With r²SCAN, we obtain for SmWN3 (Pna2_1) (remark: 4f moments left out) a total magnetic moment of 0.00 μB/formula unit.

Calculations on BaMn7O12 (Im-3) with PBE+U (remark: another spin order may be lower) yield a total magnetic moment of 27.0 μB/formula unit.

With r²SCAN+rVV10, we obtain for BaCa2Cl6 (P-31m) a total magnetic moment of 0.00 μB/formula unit.

Calculations on MnFe3N4 (I-42m) with r²SCAN (remark: the magnetic order is undecided) yield a total magnetic moment of 0.81 μB/formula unit.

Calculations on MgGaAlON2 (Cmc2_1) with r²SCAN yield a total magnetic moment of 0.00 μB/formula unit.

Calculations on AuSnP (Cc) with optB86b-vdW yield a total magnetic moment of 0.00 μB/formula unit.

Calculations on CuFeO2 (cuprous ferrite) (Pca2_1) with r²SCAN+U yield a total magnetic moment of 0.00 μB/formula unit.

With r²SCAN, we obtain for Nb2FeOsSb2 (P-4m2) a total magnetic moment of 0.00 μB/formula unit.

Calculations on Mg2Rh3B2 (Cmmm) with r²SCAN yield a total magnetic moment of 0.00 μB/formula unit.

With r²SCAN+U, we obtain for NiSnF6 (R-3) a total magnetic moment of 0.00 μB/formula unit.

With r²SCAN, we obtain for CsRh2BiAs (P4/nmm) a total magnetic moment of 0.00 μB/formula unit.

With r²SCAN, we obtain for Sn3Te2Se (Pnma) a total magnetic moment of 0.00 μB/formula unit.

With r²SCAN, we obtain for Mo3O8 (Cmmm) a total magnetic moment of 0.00 μB/formula unit.

Calculations on GdRuPdSi2 (I-4m2) with r²SCAN (remark: another spin order may be lower) yield a total magnetic moment of 7.24 μB/formula unit.

With r²SCAN, we obtain for HfFeAl2 (Pnma) a total magnetic moment of 0.19 μB/formula unit.

Calculations on ZrSnF8 (Cmmm) with r²SCAN+rVV10 yield a total magnetic moment of 0.00 μB/formula unit.